First-principles data

Compound  Space group  Functional  Energy offset ΔE to the next same-spin valence band [eV]  Energy separation between the spin-up and spin-down valence-band maxima [eV]
rhombohedral I6KTl2U  R3, No. 146  r2SCAN+U  0.00  1.12